With SevenNet-0 (machine-learned potential), we obtain for Mn2Ni9Sb (space group P4/mmm, No. 123) a unit cell volume (Z = 1) of 141.8 Å³.
With r²SCAN, we obtain for HfV2C2 (space group Immm, No. 71) a unit cell volume of 120.4 Å³, a number of formula units Z of 2 and a volume per atom of 12.04 Å³.
With r²SCAN, we obtain for BaGaSiH (space group P63mc) a unit cell volume (Z = 2) of 166.2 Å³ and a volume per atom of 20.78 Å³.
With PET-OMat-S (machine-learned potential), we obtain for MnNi2Si (space group P42/mmc, No. 131) (remark: not the ground state) a unit cell volume (16 atoms) of 186.0 Å³ and a volume per atom of 11.62 Å³.
Calculations on BeCdSSe (space group Pmm2) with PBEsol yield a unit cell volume of 81.73 Å³ and a number of formula units Z of 1.
With r²SCAN, we obtain for Pd8InGe2 (space group C2/m, No. 12) a unit cell volume (22 atoms) of 351.8 Å³.
With r²SCAN, we obtain for SrIn2O4 (space group Cmcm, No. 63) a unit cell volume (28 atoms) of 375.8 Å³.
With LDA, we obtain for Ti3ZnN (space group Pm-3m, No. 221) a unit cell volume of 65.10 Å³ and a number of formula units Z of 1.
With PBEsol, we obtain for matlockite-type PbFBr a unit cell volume of 129.5 Å³, a number of atoms in the cell of 6 and a volume per atom of 21.58 Å³.
Calculations on MnP-type MoAs with MACE-MPA-0 (machine-learned potential) yield a unit cell volume (8 atoms) of 129.7 Å³.
With PBE, we obtain for MnFePd (space group Cm, No. 8) a unit cell volume of 78.97 Å³, a number of formula units Z of 2 and a volume per atom of 13.16 Å³.
With r²SCAN, we obtain for ZrV3O8 (space group Cm, No. 8) a unit cell volume (Z = 2) of 293.2 Å³.